DFT results

compound; symmetry; case; functional; remark; result; measured
Tl2Rh2USe6; C2/m; -; r2SCAN+rVV10; -; "Tl 6s orbital occupancy per atom 1.8; EF-referenced center of mass of the occupied Tl 6s partial DOS -5.81 eV; Tl 6p orbital occupancy per atom 1.0; Rh 4d orbital occupancy per atom 8.0; EF-referenced center of mass of the occupied Rh 4d partial DOS -3.20 eV; U 6d orbital occupancy per atom 2.5"; -
Pd8SbP2; C2/m; -; DFT (r2SCAN); -; "plasma frequency ωp 4.06 eV; r.m.s. Fermi speed 5.53 ×10⁵ m/s; ρ0λ product 17.5 ×10⁻¹⁶ Ω m²; ħω_p,min 3.71 eV; largest principal plasma frequency 4.37 eV; resistivity–mean free path product along the best axis 16.3 ×10⁻¹⁶ Ω m²"; -
Fr2HgF5; P4/mmm; -; DFT (r2SCAN); -; "electron density-of-states effective mass 22 m0; conduction band effective density of states Nc at 300 K 2.6e+21 cm⁻³; separation between the lowest conduction band and the next one of the same spin 3.38 eV; hole eff. mass 1.4 m0; mdh* 5.7 m0; VB effective density of states at 300 K 3.4e+20 cm⁻³"; -
Ra2TeF2; I4/mmm; arsenic incorporated on the tellurium sublattice, 1 in 5; BEEF-vdW; -; total spin magnetic moment of the cell 0.999 μB; -
CoNi3H4; Pm-3m; -; DFT (r2SCAN); -; magnetization M 0.0 μ_B/atom; -
Nb3V8Al; P3m1; -; DFT (r2SCAN); -; "Nb-4d N(EF) per eV per Nb atom 0.81; V-3d N(EF) per eV per V atom 1.11; Al-3p N(EF) per eV per Al atom 0.21"; -
titanium trisulphide (TiS3); P21/m; at 600 K; r2SCAN+rVV10; -; "phonon thermal conductivity along the a axis 3.5 W/m-K; lattice contribution to the b-axis thermal conductivity 7.3 W/m-K; κph ∥ c 0.94 W/m-K"; -
AcCuSeO6; P312; -; hybrid DFT (HSE06); doubtful: two programs disagree under PBEsol; calculated bandgap energy 2.6 eV; -
germanium oxide (GeO2); C2/c; -; DFT (r2SCAN); -; "density 4.318 g/cm3; average nearest-neighbour interatomic distance 1.742 Å; cell parameter a 14.13 Å; unit cell dimension b 4.930 Å; lattice parameter c 8.709 Å; conventional unit-cell parameter β 127.3 °"; GeO2 (phase not stated): density = 4.25 g/cm³
Pt3CuGa; C2/c; -; DFT (r2SCAN); -; "average volume of platinum atoms by Bader partitioning 17.2 Å³; average volume of copper atoms by Bader partitioning 9.9 Å³; average volume of gallium atoms by Bader partitioning 10.0 Å³"; -
BiSbTe3; P21/m; -; hybrid DFT (HSE06); -; calculated bandgap energy 0.8 eV; -
NbSi; Cmcm; (0 0 1) face, terminated by NbSi over NbSi; DFT (r2SCAN); -; mean of the two principal surface stresses (tension positive) 1.9 N/m; -